{"compound": "K2PbMnV2O8", "space_group": "P-3m1", "method": "r²SCAN", "volume of the unit cell [Å³]": 200.2, "number of atoms in the cell": 14}
{"compound": "TiNi2In", "space_group": "P4/mmm", "method": "BEEF-vdW", "volume of the unit cell [Å³]": 59.68, "number of formula units Z": 1}
{"compound": "In4AlSb5", "space_group": "I-4m2", "method": "r²SCAN", "cell volume V [Å³]": 679.5, "number of formula units Z": 2}
{"compound": "InGaSe2", "space_group": "P-6m2", "method": "PBE+D3(BJ)", "volume of the conventional unit cell [Å³]": 214.0, "number of formula units Z": 2, "volume per atom [Å³]": 26.75}
{"compound": "MnPt3Ge", "space_group": "P-1", "method": "r²SCAN", "unit cell volume [Å³]": 153.3, "number of formula units Z": 2}
{"compound": "Sc3SbBi2", "space_group": "P-3m1", "method": "MACE-MPA-0 (machine-learned potential)", "cell volume V [Å³]": 160.2, "number of formula units Z": 1, "volume per atom [Å³]": 26.70}
{"compound": "YScN2", "space_group": "C2/m", "method": "PET-OMat-S (machine-learned potential)", "unit cell volume [Å³]": 316.2, "number of atoms in the cell": 24}
{"compound": "orthorhombic Ti3Sn", "method": "PBEsol", "unit cell volume [Å³]": 277.4, "number of formula units Z": 4}